[HSE06] orthorhombic Cu2CrSiSe4 (space group Pmn2_1, orthorhombic), (100) in-plane biaxial strain of +3.6%: total magnetic moment per atom = 0.5 μB/atom
[r²SCAN0] CoFe2O4 (space group Imma): total magnetic moment per atom = 0.4 μB/atom [observed: CoFe2O4 (spinel, Fd-3m): saturation moment per atom 0.529 μB (0 K)]
[r2SCAN] monoclinic GaGeO3 (space group P2_1/c, monoclinic): total magnetic moment per atom = 0.0 μB/atom
[HSE06] rhombohedral Ir2(SO4)3 (space group R-3, rhombohedral): total magnetic moment per atom = 0.0 μB/atom
[r²SCAN+rVV10] trigonal Ta9S16 (space group P-3m1, trigonal): total magnetic moment per atom = 0.0 μB/atom
[r2SCAN] U3Pd20Si6 (space group Fm-3m): total magnetic moment per atom = 0.0 μB/atom
[r²SCAN+U] tetragonal Ag4PuF10 (space group I4/m, tetragonal): total magnetic moment per atom = 0.1 μB/atom
[r2SCAN] rhombohedral NaAc3CdO6 (space group R-3c, rhombohedral): total magnetic moment per atom = 0.0 μB/atom
[r²SCAN+rVV10] monoclinic In3Ga3As2Se6 (space group Pm, monoclinic): total magnetic moment per atom = 0.0 μB/atom
[r2SCAN] cubic CrAu7 (space group Fm-3m, cubic): total magnetic moment per atom = 0.6 μB/atom
[rev-vdW-DF2] MgCu2ZnO4 (space group Pmm2), on the lattice of MgSn2ZnO4: total magnetic moment per atom = 0.1 μB/atom
[r²SCAN+rVV10] trigonal KNb6Se8 (space group P-3, trigonal): total magnetic moment per atom = 0.0 μB/atom
[LDA] cubic NbFe4Co (space group F-43m, cubic): total magnetic moment per atom = 1.2 μB/atom
[r2SCAN] tetragonal CeRh4B4 (space group P4_2/nmc, tetragonal): total magnetic moment per atom = 0.0 μB/atom
[r²SCAN+rVV10] BeSeO4 (space group C2221): total magnetic moment per atom = 0.0 μB/atom
[r2SCAN] tetragonal MnPd6In (space group P4/mmm, tetragonal): total magnetic moment per atom = 0.6 μB/atom
[r2SCAN] ZrGa2 (space group Cmmm): total magnetic moment per atom = 0.0 μB/atom
[r2SCAN] cubic MgAu3 (space group Pm-3m, cubic): total magnetic moment per atom = 0.0 μB/atom
[HSE06] tetragonal Ti2Cu3 (space group P4/nmm, tetragonal), under +2.25% shear between [100] and [001]: total magnetic moment per atom = 0.1 μB/atom
[vdW-DF-cx] TaTe5 (space group Cmcm): total magnetic moment per atom = 0.0 μB/atom
[r2SCAN] monoclinic MgMo5O8 (space group P2_1/c, monoclinic): total magnetic moment per atom = 0.0 μB/atom
[r2SCAN] monoclinic Ti3NiBi (space group P2_1/m, monoclinic): total magnetic moment per atom = 0.0 μB/atom
[r²SCAN+U+rVV10] rhombohedral Co10Ge3O16 (space group R-3m, rhombohedral): total magnetic moment per atom = 0.4 μB/atom
[r2SCAN] Co2TaGa (space group Fm-3m): total magnetic moment per atom = 0.5 μB/atom
[r²SCAN+rVV10] triclinic C12H16CoN6O2S2 (space group P-1, triclinic): total magnetic moment per atom = 0.1 μB/atom
[r2SCAN] monoclinic TlMoF4 (space group P2_1/c, monoclinic): total magnetic moment per atom = 0.0 μB/atom
[r²SCAN+rVV10] trigonal RbNaPaBr6 (space group P-31c, trigonal): total magnetic moment per atom = 0.1 μB/atom
[r²SCAN+rVV10] cubic K2PdH6 (space group Fm-3m, cubic): total magnetic moment per atom = 0.0 μB/atom
[revPBE+D3] D8m Mo5Si3: total magnetic moment per atom = 0.0 μB/atom
[r2SCAN] ZrCrMn (space group Imma): total magnetic moment per atom = 0.0 μB/atom
[r2SCAN] LaO(O2) (space group Cmcm): total magnetic moment per atom = 0.0 μB/atom
[r²SCAN+U] FeSnF6 (space group C2/m): total magnetic moment per atom = 0.0 μB/atom